DFT results

* lanthanum rhodium germanide LaRhGe (space group P21/c, monoclinic): r²SCAN formation energy -0.99 eV/atom
* lanthanum rhodium silicide LaRh5Si2 (space group Immm, orthorhombic): r²SCAN (remark: metallic, and in good metals electrons carry most of the heat) bulk over shear modulus 2.68, longitudinal sound speed 5.41 km/s, transverse sound speed 2.70 km/s, mean sound speed 3.03 km/s, Debye temperature 357 K, minimum lattice thermal conductivity 0.94 W/(m K)
* intermetallic Co2AgCu2 (space group R-3m, rhombohedral), Li replacing Ag, 1-in-7 replacement: PBEsol+DMFT largest lasting moment of a d shell in the paramagnet 1.036 μB, largest instantaneous moment of a d shell 1.683 μB
* strontium bismuth sulfide Sr4BiS2 (space group Cmcm, orthorhombic): r2SCAN+rVV10 energy above hull 68 meV/atom, cohesive energy 4.13 eV/atom, density 4.50 g/cm³, formation energy with spin-orbit coupling -1.764 eV/atom